Computed values

| Crystal | Space group | Case | Functional | Result |
|---|---|---|---|---|
| NiAuZn2 | I4/mmm | - | r²SCAN | bulk resistivity times mean free path along the axis where the product is largest 12.5 ×10⁻¹⁶ Ω m² |
| CdNiC2O6 | R-3 | -1% biaxial strain in the (0001) plane | r²SCAN | maximum local spin moment 1.710 μ_B; elastic strain energy 1.551 meV per atom; mean in-plane stress σ$_∥$ (positive = tensile) -2.458 GPa |
| BiScTe3 | R3m | - | r2SCAN+D4 | incompressibility 29 GPa |
| tetragonal CoMoV$_2$ | P4/mmm | - | r²SCAN | V–Co nearest-neighbor distance 2.58 angstrom; V–Mo nearest-neighbor distance 2.58 angstrom |